Computed values

1. LiTa3B8 in P6/mmm: r2SCAN distance to the convex hull 62 meV per atom, cohesive energy 6.86 eV atom⁻¹, DOS at the Fermi level 0.21 per eV per atom, band value of the electronic specific heat coefficient 5.9 mJ/(mol K²), density 9.58 g/cm³, formation enthalpy with spin-orbit coupling -0.608 eV atom⁻¹
2. Mg₂NbPt₉ in P4/mmm, No. 123: r2SCAN distance to the convex hull 3 meV per atom, cohesive energy 5.78 eV atom⁻¹, DOS at the Fermi level 0.73 per eV per atom, band value of the electronic specific heat coefficient 20.5 mJ/(mol K²), density 17.16 g/cm³, formation enthalpy with spin-orbit coupling -0.669 eV atom⁻¹
3. Hf₃Zr₃NbN₈ in R3̄m, No. 166: r2SCAN distance to the convex hull 51 meV per atom, cohesive energy 7.18 eV atom⁻¹, DOS at the Fermi level 0.26 per eV per atom, band value of the electronic specific heat coefficient 9.3 mJ/(mol K²), density 9.17 g/cm³, formation enthalpy with spin-orbit coupling -1.781 eV atom⁻¹
4. AcMnOTe₂ in C2/m, No. 12: r2SCAN distance to the convex hull 41 meV per atom, cohesive energy 4.67 eV atom⁻¹, DOS at the Fermi level 0.22 per eV per atom, band value of the electronic specific heat coefficient 2.55 mJ/(mol K²), density 7.51 g/cm³, formation enthalpy with spin-orbit coupling -1.839 eV atom⁻¹
5. WFe3Pt12 in P4/mmm: r2SCAN distance to the convex hull 17 meV per atom, cohesive energy 5.91 eV atom⁻¹, DOS at the Fermi level 0.63 per eV per atom, band value of the electronic specific heat coefficient 23.8 mJ/(mol K²), density 18.83 g/cm³, formation enthalpy with spin-orbit coupling -0.263 eV atom⁻¹
6. La₂IrInC in P4/mmm, No. 123: r2SCAN distance to the convex hull 83 meV per atom, cohesive energy 5.55 eV atom⁻¹, DOS at the Fermi level 0.61 per eV per atom, band value of the electronic specific heat coefficient 7.15 mJ/(mol K²), density 8.44 g/cm³, formation enthalpy with spin-orbit coupling -0.553 eV atom⁻¹
7. Ce2U2O7 in Fd-3m: r²SCAN+U distance to the convex hull 46 meV per atom, DOS at the Fermi level 0.017 per eV per atom, band value of the electronic specific heat coefficient 0.4 mJ/(mol K²), density 8.33 g/cm³, N(EF) with SOC 0.06 per eV per atom
8. MgAgBi in R3m, No. 160: r²SCAN+rVV10 distance to the convex hull 91 meV per atom, cohesive energy 2.59 eV atom⁻¹, DOS at the Fermi level 0.22 per eV per atom, band value of the electronic specific heat coefficient 1.53 mJ/(mol K²), density 7.76 g/cm³, formation enthalpy with spin-orbit coupling -0.069 eV atom⁻¹
9. Hf₆AlSn in P4/mmm, No. 123: r2SCAN distance to the convex hull 38 meV per atom, cohesive energy 5.88 eV atom⁻¹, DOS at the Fermi level 0.75 per eV per atom, band value of the electronic specific heat coefficient 14.24 mJ/(mol K²), density 12.12 g/cm³, formation enthalpy with spin-orbit coupling -0.248 eV atom⁻¹
10. Hf₆PdCu in I4/mmm, No. 139: r2SCAN distance to the convex hull 42 meV per atom, cohesive energy 5.98 eV atom⁻¹, DOS at the Fermi level 0.75 per eV per atom, band value of the electronic specific heat coefficient 14.16 mJ/(mol K²), density 13.05 g/cm³, formation enthalpy with spin-orbit coupling -0.210 eV atom⁻¹
11. MgCu2-type BaRh₂: r2SCAN distance to the convex hull 42 meV per atom, cohesive energy 4.46 eV atom⁻¹, DOS at the Fermi level 0.80 per eV per atom, band value of the electronic specific heat coefficient 5.70 mJ/(mol K²), density 9.39 g/cm³
12. BaRh₂SnGe in I4mm, No. 107: r2SCAN distance to the convex hull 6 meV per atom, cohesive energy 4.75 eV atom⁻¹, DOS at the Fermi level 0.25 per eV per atom, band value of the electronic specific heat coefficient 2.95 mJ/(mol K²), density 7.74 g/cm³, formation enthalpy with spin-orbit coupling -0.736 eV atom⁻¹
13. TiRh₃Zn₂ in Cmmm, No. 65: r2SCAN distance to the convex hull 0.0 meV per atom, cohesive energy 4.73 eV atom⁻¹, DOS at the Fermi level 0.27 per eV per atom, band value of the electronic specific heat coefficient 3.78 mJ/(mol K²), density 9.88 g/cm³
14. AlB2-type VB₂: r2SCAN distance to the convex hull 0.0 meV per atom, cohesive energy 6.46 eV atom⁻¹, DOS at the Fermi level 0.39 per eV per atom, band value of the electronic specific heat coefficient 2.79 mJ/(mol K²), density 5.18 g/cm³ [experimental value: cohesive energy = 6.43 eV per atom (hexagonal, atomization energy from thermochemical data at 298 K), Sommerfeld coefficient = 4.83 mJ/(mol K²), density = 5.1 g/cm³ (AlB2 type, X-ray density)]
15. TiCr₃Pd₁₂ in P4/mmm, No. 123: r2SCAN distance to the convex hull 0.0 meV per atom, cohesive energy 4.31 eV atom⁻¹, DOS at the Fermi level 1.07 per eV per atom, band value of the electronic specific heat coefficient 40.2 mJ/(mol K²), density 10.41 g/cm³
16. TaCo3B2 in P6/mmm: r2SCAN distance to the convex hull 93 meV per atom, cohesive energy 6.08 eV atom⁻¹, DOS at the Fermi level 0.45 per eV per atom, band value of the electronic specific heat coefficient 6.42 mJ/(mol K²), density 10.88 g/cm³, formation enthalpy with spin-orbit coupling -0.326 eV atom⁻¹